{"compound": "IrPtSc2", "space_group": "P4/mmm, no. 123", "method": "DFT-r2SCAN", "absorption of a small sphere in water (400 to 700 nm) [μm²/μm³]": 26, "absorption of a small sphere in water (700 to 1350 nm) [μm²/μm³]": 4.9}
{"compound": "La7N2Zn3", "space_group": "Cmmm, no. 65", "method": "DFT-r2SCAN", "absorption of a small sphere in water (400 to 700 nm) [μm²/μm³]": 26, "absorption of a small sphere in water (700 to 1350 nm) [μm²/μm³]": 5.5}